{"formula": "Zr₂Al₂C₃", "sg": "C2/m, monoclinic", "xc": "LAK", "remark": "doubtful: it includes the strain energy of another functional's geometry", "E_f [eV/atom]": -0.42}
{"formula": "Nb4CN2", "sg": "I-4m2", "xc": "SOGGA", "E_f [eV/atom]": -1.01}
{"formula": "CrNi₇", "sg": "Fm3̄m, cubic", "xc": "DFT (r2SCAN)", "E_f [eV/atom]": 0.04}
{"formula": "Nb₃Mn₃ZnSi₂", "sg": "Pnma, orthorhombic", "xc": "DFT (r2SCAN)", "E_f [eV/atom]": -0.39}
{"formula": "CuTi₁₆S₃₂", "sg": "R3m, rhombohedral", "xc": "DFT (r2SCAN)", "E_f [eV/atom]": -1.47}
{"formula": "La₂Ru₂Zn", "sg": "C2/c, monoclinic", "xc": "DFT (r2SCAN)", "E_f [eV/atom]": -0.28}
{"formula": "Ag2SbTeS4", "sg": "C2/c", "xc": "DFT (r2SCAN)", "E_f [eV/atom]": -0.05}
{"formula": "C₇H₁₆F₃NO₃S", "sg": "P1̄, triclinic", "xc": "r2SCAN+rVV10", "E_f [eV/atom]": -0.59}
{"formula": "Cs3LaSb2O6", "sg": "P-3m1", "xc": "DFT (r2SCAN)", "E_f [eV/atom]": -2.13}
{"formula": "CaTiGeO₅", "sg": "C2/c, monoclinic", "xc": "DFT (r2SCAN)", "E_f [eV/atom]": -2.86}
{"formula": "Ti₁₅GeO₃₂", "sg": "P4̄m2, tetragonal", "xc": "r2SCANh", "E_f [eV/atom]": -3.27}
{"formula": "Bi2Sb2S3Se3", "sg": "R3m", "xc": "HSE06+D3(BJ)", "E_f [eV/atom]": -0.35}